orthorhombic AlB7N8 (Imm2) was studied in PBE+D3(BJ), where its unit cell volume equals 303.5 Å³, its number of formula units Z equals 2 and its volume per atom equals 9.483 Å³. tetragonal ScCoFeGe2 (I-4m2) was studied in DFT-r2SCAN, where its unit cell volume (10 atoms) equals 146.6 Å³ and its volume per atom equals 14.66 Å³. Within DFT-PBEsol, rhombohedral CaGa2GeO6 (R-3) is found to have a unit cell volume (hexagonal axes, Z = 3) of 360.6 Å³. Within DFT-r2SCAN, monoclinic FeCr2SeS3 (Cm) is found to have a volume of the unit cell (Z = 2) of 247.0 Å³. stannite Cu2HgSnSe4 was studied in DFT (LDA), where its cell volume V (Z = 2) equals 378.6 Å³ and its volume per atom equals 23.66 Å³. monoclinic TiTa5C4 (C2/m) was studied in DFT-r2SCAN, where its conventional cell volume (20 atoms) equals 252.8 Å³. tetragonal CrVAsO6 (P42nm) was studied in DFT-r2SCAN, where its unit cell volume (18 atoms) equals 171.7 Å³. monoclinic Ba3SrY8Cu4O20 (Pm) was studied in r²SCAN+U, where its unit cell volume equals 489.2 Å³ and its number of formula units Z equals 1. Zr2AgB3 (R3m) was studied in DFT-r2SCAN, where its volume of the conventional unit cell (hexagonal axes, 36 atoms) equals 457.9 Å³. Within DFT-r2SCAN, rhombohedral cobaltous sulfide (R3m) is found to have a cell volume V (hexagonal axes) of 237.1 Å³ and a number of atoms in the cell of 18. Within DFT-PBE, FeSi-type PdGa is found to have a cell volume of 122.1 Å³, a number of atoms in the cell of 8 and a volume per atom of 15.26 Å³. rhombohedral YAgSeTe (R3m) was studied in PBE+D3(BJ), where its unit cell volume (hexagonal axes, 12 atoms) equals 306.2 Å³.